Calculated properties

According to r2SCAN meta-GGA, Y2Pd2Pt4P (space group I4/mmm) has a n(Y 4d) per atom summed over filled states of 1.9, an EF-referenced center of mass of the occupied Y 4d partial DOS of -3.79 eV, a n(Pd 4d) per atom summed over filled states of 9.3, an EF-referenced center of mass of the occupied Pd 4d partial DOS of -3.65 eV, a n(Pt 5d) per atom summed over filled states of 9.0 and an EF-referenced center of mass of the occupied Pt 5d partial DOS of -3.84 eV.
At the r2SCAN meta-GGA level, Nb12RuAl3 (space group Pmmm) shows a n(Nb 4d) per atom summed over filled states of 4.3, an EF-referenced center of mass of the occupied Nb 4d partial DOS of -1.95 eV, a n(Ru 4d) per atom summed over filled states of 7.2, an EF-referenced center of mass of the occupied Ru 4d partial DOS of -2.72 eV, a n(Al 3p) per atom summed over filled states of 2.2 and an EF-referenced center of mass of the occupied Al 3p partial DOS of -2.51 eV.
According to r²SCAN+rVV10, KSmGeSe4 (space group P21) has a n(K 3p) per atom summed over filled states of 6.0, a centre of gravity of the occupied K 3p states with respect to the top of the valence band of -13.32 eV, a n(Sm 5d) per atom summed over filled states of 1.8, a n(Ge 4s) per atom summed over filled states of 1.2, a centre of gravity of the occupied Ge 4s states with respect to the top of the valence band of -9.40 eV and a n(Ge 4p) per atom summed over filled states of 2.3.
According to r2SCAN meta-GGA, WRu4Ga3 (space group R-3m) has a n(W 5d) per atom summed over filled states of 4.5, an EF-referenced center of mass of the occupied W 5d partial DOS of -4.04 eV, a n(Ru 4d) per atom summed over filled states of 7.4, an EF-referenced center of mass of the occupied Ru 4d partial DOS of -2.67 eV, a n(Ga 4s) per atom summed over filled states of 1.0 and an EF-referenced center of mass of the occupied Ga 4s partial DOS of -7.81 eV.
According to r²SCAN+rVV10, α-gold monoselenide (space group C2/m) has a n(Au 5d) per atom summed over filled states of 9.5, an EF-referenced center of mass of the occupied Au 5d partial DOS of -3.99 eV, a n(Se 4p) per atom summed over filled states of 4.4 and an EF-referenced center of mass of the occupied Se 4p partial DOS of -3.52 eV.
According to r2SCAN meta-GGA, IrCu3Zn (space group P21/m) has a n(Ir 5d) per atom summed over filled states of 8.5, an EF-referenced center of mass of the occupied Ir 5d partial DOS of -2.53 eV, a n(Cu 3d) per atom summed over filled states of 9.8, an EF-referenced center of mass of the occupied Cu 3d partial DOS of -2.96 eV, a n(Zn 3d) per atom summed over filled states of 10 and an EF-referenced center of mass of the occupied Zn 3d partial DOS of -7.56 eV.
According to r²SCAN+rVV10, C18H20N4 (space group P-1) has a n(C 2p) per atom summed over filled states of 2.9, a centre of gravity of the occupied C 2p states with respect to the top of the valence band of -4.72 eV, a n(H 1s) per atom summed over filled states of 0.7, a centre of gravity of the occupied H 1s states with respect to the top of the valence band of -5.18 eV, a n(N 2p) per atom summed over filled states of 3.6 and a centre of gravity of the occupied N 2p states with respect to the top of the valence band of -3.00 eV.
At the r2SCAN meta-GGA level, Hf4RhGa3 (space group Pmm2) shows a n(Hf 5d) per atom summed over filled states of 2.9, an EF-referenced center of mass of the occupied Hf 5d partial DOS of -2.05 eV, a n(Rh 4d) per atom summed over filled states of 8.2, an EF-referenced center of mass of the occupied Rh 4d partial DOS of -3.21 eV, a n(Ga 4s) per atom summed over filled states of 1.0 and an EF-referenced center of mass of the occupied Ga 4s partial DOS of -7.00 eV.
At the r2SCAN meta-GGA level, K2HgZn3F12 (space group C2/m) shows a n(K 3p) per atom summed over filled states of 6.0, an EF-referenced center of mass of the occupied K 3p partial DOS of -11.01 eV, a n(Hg 5d) per atom summed over filled states of 9.6, an EF-referenced center of mass of the occupied Hg 5d partial DOS of -5.03 eV, a n(Zn 3d) per atom summed over filled states of 9.8 and an EF-referenced center of mass of the occupied Zn 3d partial DOS of -3.88 eV.
According to r²SCAN+rVV10, PbBi6PtI12 (space group R-3) has a n(Pt 5d) per atom summed over filled states of 8.9, a centre of gravity of the occupied Pt 5d states with respect to the top of the valence band of -3.74 eV, a n(I 5p) per atom summed over filled states of 5.2 and a centre of gravity of the occupied I 5p states with respect to the top of the valence band of -2.63 eV.
At the r²SCAN+rVV10 level, C13H11IN2O4S (space group P-1) shows a n(N 2p) per atom summed over filled states of 2.8, a centre of gravity of the occupied N 2p states with respect to the top of the valence band of -6.50 eV, a n(S 3p) per atom summed over filled states of 1.5, a centre of gravity of the occupied S 3p states with respect to the top of the valence band of -7.53 eV, a n(I 5p) per atom summed over filled states of 4.9 and a centre of gravity of the occupied I 5p states with respect to the top of the valence band of -1.80 eV.
According to r2SCAN meta-GGA, La2Ni4PdGe3 (space group P-4m2) has a n(Pd 4d) per atom summed over filled states of 9.3, an EF-referenced center of mass of the occupied Pd 4d partial DOS of -3.22 eV, a n(Ge 4s) per atom summed over filled states of 1.4, an EF-referenced center of mass of the occupied Ge 4s partial DOS of -8.97 eV, a n(Ge 4p) per atom summed over filled states of 3.1 and an EF-referenced center of mass of the occupied Ge 4p partial DOS of -3.19 eV.
According to r²SCAN+U, BiCu2VO6 (space group P-1) has a n(Bi 6s) per atom summed over filled states of 1.8, a centre of gravity of the occupied Bi 6s states with respect to the top of the valence band of -8.40 eV, a n(Bi 6p) per atom summed over filled states of 1.3, a centre of gravity of the occupied Bi 6p states with respect to the top of the valence band of -3.46 eV, a n(Cu 3d) per atom summed over filled states of 9.2 and a centre of gravity of the occupied Cu 3d states with respect to the top of the valence band of -3.32 eV.
According to r²SCAN+U, CrSnO2 (space group R-3m) has a n(Cr 3d) per atom summed over filled states of 4.1, an EF-referenced center of mass of the occupied Cr 3d partial DOS of -3.63 eV, a n(Sn 5s) per atom summed over filled states of 1.5, an EF-referenced center of mass of the occupied Sn 5s partial DOS of -6.73 eV, a n(Sn 5p) per atom summed over filled states of 1.9 and an EF-referenced center of mass of the occupied Sn 5p partial DOS of -4.73 eV.
At the r2SCAN meta-GGA level, AmPd2 (space group Fd-3m) shows a n(Am 6d) per atom summed over filled states of 1.8, an EF-referenced center of mass of the occupied Am 6d partial DOS of -2.80 eV, a n(Am 5f) per atom summed over filled states of 6.7, an EF-referenced center of mass of the occupied Am 5f partial DOS of -0.50 eV, a n(Pd 4d) per atom summed over filled states of 9.3 and an EF-referenced center of mass of the occupied Pd 4d partial DOS of -2.89 eV.
At the r2SCAN meta-GGA level, Mo4Ga20Te (space group I4/m) shows a n(Mo 4d) per atom summed over filled states of 5.6, an EF-referenced center of mass of the occupied Mo 4d partial DOS of -2.76 eV, a n(Ga 4s) per atom summed over filled states of 1.1, an EF-referenced center of mass of the occupied Ga 4s partial DOS of -6.44 eV, a n(Ga 4p) per atom summed over filled states of 1.9 and an EF-referenced center of mass of the occupied Ga 4p partial DOS of -4.06 eV.